{"compound": "zinc-blende AlP", "space_group": "F-43m", "method": "GFN1-xTB (tight binding)", "unit cell volume (Z = 4) [Å³]": 172.0}
{"compound": "MgCd₂Zn", "space_group": "Fm3̄m, no. 225", "method": "PET-OMAD-S (machine-learned potential)", "cell volume [Å³]": 303.4, "number of formula units Z": 4}
{"compound": "Y₃Ge₆N₁₁", "space_group": "P4bm, no. 100", "method": "PBEsol", "conventional cell volume [Å³]": 533.6, "number of formula units Z": 2}
{"compound": "thallium iodate", "space_group": "R3m, no. 160", "method": "LDA", "unit-cell volume (hexagonal axes) [Å³]": 247.1, "number of formula units Z": 3, "volume per atom [Å³]": 16.47}
{"compound": "Y2AgSi", "space_group": "Fm-3m", "method": "HSE06", "unit cell volume [Å³]": 359.4, "number of formula units Z": 4}
{"compound": "lithium metagallate", "space_group": "Cmmm, no. 65", "method": "SevenNet-l3i5 (machine-learned potential)", "unit-cell volume [Å³]": 185.9, "number of formula units Z": 4, "volume per atom [Å³]": 11.62}
{"compound": "Ta₂Co₃Si₂", "space_group": "R3m, no. 160", "method": "r2SCAN", "unit cell volume (hexagonal axes) [Å³]": 280.6, "number of formula units Z": 3}
{"compound": "Cu₃TaTeSeS₂", "space_group": "Cm, no. 8", "method": "HSEsol", "unit cell volume (16 atoms) [Å³]": 357.1}
{"compound": "CoNbO4", "space_group": "C2/m", "method": "r2SCAN", "unit cell volume [Å³]": 281.3, "number of atoms in the cell": 24}
{"compound": "LiBeVO₄", "space_group": "I4̄, no. 82", "method": "PBE0", "unit cell volume (Z = 2) [Å³]": 155.0}
{"compound": "DyInO3", "space_group": "P63cm", "method": "HSE06", "cell volume V (30 atoms) [Å³]": 417.9}
{"compound": "YGe₂", "space_group": "P6/mmm, no. 191", "method": "SCAN", "unit cell volume (3 atoms) [Å³]": 64.12}
{"compound": "Pd₄Te₃SeCl₈", "space_group": "Cm, no. 8", "method": "MACE-MPA-0+D3(BJ) (machine-learned potential)", "volume of the unit cell (Z = 2) [Å³]": 743.9}
{"compound": "BaZn2Ge2", "space_group": "P4/nmm", "method": "r2SCAN", "unit cell volume [Å³]": 215.8, "number of formula units Z": 2, "volume per atom [Å³]": 21.58}
{"compound": "Sr3Ni2O5", "space_group": "Immm", "method": "r2SCAN", "volume of the conventional unit cell (20 atoms) [Å³]": 271.0}
{"compound": "PbBi₂O₅", "space_group": "Pnma, no. 62", "method": "r²SCAN+rVV10", "unit cell volume [Å³]": 503.4, "number of atoms in the cell": 32, "volume per atom [Å³]": 15.73}
{"compound": "CoTiNi₂Ge₄", "space_group": "Pm, no. 6", "method": "PET-OMat-S (machine-learned potential)", "unit cell volume [Å³]": 116.4, "number of atoms in the cell": 8}
{"compound": "Sn₃ZnO₄", "space_group": "C2/m, no. 12", "method": "LDA", "unit cell volume [Å³]": 539.3, "number of formula units Z": 4}
{"compound": "osmium diselenide", "space_group": "Pnnm, no. 58", "method": "PBE", "cell volume V [Å³]": 113.1, "number of formula units Z": 2}
{"compound": "ThAl12", "space_group": "I4/mmm", "method": "r2SCAN", "unit cell volume [Å³]": 450.6, "number of formula units Z": 2}
{"compound": "La₄Cu₂S₃", "space_group": "P3̄m1, no. 164", "method": "PBE", "cell volume (9 atoms) [Å³]": 217.9}
{"compound": "Mg₂ZnS₃", "space_group": "Cc, no. 9", "method": "r2SCAN", "unit cell volume (24 atoms) [Å³]": 518.9, "volume per atom [Å³]": 21.62}
{"compound": "Ca2Cu4Te3Se", "space_group": "Cm", "method": "r2SCAN", "volume of the conventional unit cell [Å³]": 454.5, "number of formula units Z": 2}
{"compound": "Mg₂Hf₂(CN₂)₃N₂", "space_group": "R3̄m, no. 166", "method": "r2SCAN", "unit cell volume (hexagonal axes) [Å³]": 531.9, "number of formula units Z": 3}
{"compound": "Li6MgBr6Cl2", "space_group": "Fm-3m", "method": "r2SCAN", "volume of the unit cell [Å³]": 1259, "number of formula units Z": 4}
{"compound": "ScAl2B5As8", "space_group": "Cm", "method": "PET-OMAD-S (machine-learned potential)", "cell volume (32 atoms) [Å³]": 536.6}
{"compound": "Ag₂Cu₃InSn₂", "space_group": "Pm, no. 6", "method": "r2SCAN", "unit cell volume (Z = 1) [Å³]": 144.0}
{"compound": "Rh₃Pt₂Ge₃", "space_group": "Pbam, no. 55", "method": "r2SCAN", "volume of the unit cell [Å³]": 238.6, "number of atoms in the cell": 16}
{"compound": "vacancy-ordered double perovskite cesium hexaiodostannate(IV)", "method": "r2SCAN", "unit cell volume [Å³]": 1658, "number of atoms in the cell": 36}
{"compound": "SrBi2", "space_group": "Cmcm", "method": "r²SCAN+rVV10", "volume of the unit cell [Å³]": 399.4, "number of atoms in the cell": 12}
{"compound": "CaBeSiO₄", "space_group": "Cc, no. 9", "method": "r2SCAN", "conventional cell volume (Z = 4) [Å³]": 307.4, "volume per atom [Å³]": 10.98}
{"compound": "CaY3Pt4Cd2", "space_group": "C2", "method": "HSE06", "conventional cell volume [Å³]": 438.7, "number of atoms in the cell": 20, "volume per atom [Å³]": 21.94}